Simulation summary

r2SCAN meta-GGA predicts that Cd4ZnO5 (R3m) has a total spin moment of 0.00 μB/formula unit.
r2SCAN meta-GGA predicts that AlIr2O6 (Pbcn) has a total spin moment of 0.85 μB/formula unit.
r²SCAN+rVV10 gives Ni2P (P-62m) a total spin moment of 0.00 μB/formula unit.
r2SCAN meta-GGA predicts that B4Er2Ni5 (C2/m) (remark: 4f moments left out) has a total spin moment of 0.00 μB/formula unit.
r2SCAN meta-GGA predicts that La2Fe3Sn5 (I-42m) has a total spin moment of 0.00 μB/formula unit.
r2SCAN meta-GGA gives CsF4Ga (I41/a) a total spin moment of 0.00 μB/formula unit.
HSE03 predicts that Co2Mg4NiZn (R-3m) (remark: another spin order may be lower) has a total spin moment of 3.38 μB/formula unit.
r2SCAN meta-GGA gives Na2O7SrTa2 (I4mm) a total spin moment of 0.00 μB/formula unit.
r2SCAN meta-GGA gives Al2BiO6Y (R3) a total spin moment of 0.00 μB/formula unit.
r2SCAN meta-GGA gives BBO (Aea2) a total spin moment of 0.00 μB/formula unit.
r2SCAN meta-GGA predicts that BaAlBO4 (R3) has a total spin moment of 0.00 μB/formula unit.
DFT-LDA predicts that O8Ti2VW (Pmmm) (remark: another spin order may be lower) has a total spin moment of 1.15 μB/formula unit.
r2SCAN meta-GGA predicts that Eu2Pt3CuSi4 (P-4m2) has a total spin moment of 0.00 μB/formula unit.
r²SCAN+U predicts that AlCrO4 (Cmmm) has a total spin moment of 1.00 μB/formula unit.
HSE06 hybrid DFT gives Cu2NiO5Si (C2/m) (remark: other calculations of this phase find no net moment) a total spin moment of 4.00 μB/formula unit.
r2SCAN meta-GGA predicts that BaO6 (Pbca) has a total spin moment of 2.00 μB/formula unit.
r²SCAN+rVV10 gives NbPbSe2 (P63/mmc) a total spin moment of 0.00 μB/formula unit.
DFT (PBEsol) gives Ta2Co3Ag2 (R3m) (remark: another spin order may be lower) a total spin moment of 2.83 μB/formula unit.
r2SCAN meta-GGA predicts that AlF7Pb (P2/c) has a total spin moment of 0.00 μB/formula unit.
r²SCAN+rVV10 predicts that O3SnW (R3m) has a total spin moment of 0.00 μB/formula unit.
vdW-DF gives Li2Mn3O8V (C2/m) (remark: another spin order may be lower) a total spin moment of 5.82 μB/formula unit.
r2SCAN meta-GGA gives CoCrHf (Amm2) a total spin moment of 2.10 μB/formula unit.
r2SCAN meta-GGA gives C2ErW (R-3m) (remark: 4f moments left out) a total spin moment of 0.00 μB/formula unit.
HSE06 hybrid DFT gives F6GeZr (R3) a total spin moment of 0.00 μB/formula unit.
r²SCANh gives La3In5O12 (Ia-3d) a total spin moment of 0.00 μB/formula unit.
r2SCAN meta-GGA gives Ge3MnNi5 (P63/mcm) a total spin moment of 3.77 μB/formula unit.
HSE06+D3 predicts that I2Pb2Te (R-3m) has a total spin moment of 0.00 μB/formula unit.
DFT-LDA predicts that NbMnAs (P-62m) (remark: not the ground state; doubtful: it relaxed to a cell whose proportions differ from the given one's by over 8%) has a total spin moment of 0.43 μB/formula unit.
r2SCAN meta-GGA predicts that sodium yttrium oxide (C2/c) has a total spin moment of 0.00 μB/formula unit.
HSE06 hybrid DFT predicts that Br4Cs2I2MnSr (I4/mmm) (remark: another spin order may be lower) has a total spin moment of 5.0 μB/formula unit.
DFT (PBE) gives W3B2 (P4/mbm) a total spin moment of 0.00 μB/formula unit.
BEEF-vdW gives CoO6PdSr (P-31m) (remark: doubtful: a missing or small moment may come from starting with too little spin, or none; another spin order may be lower) a total spin moment of 2.00 μB/formula unit.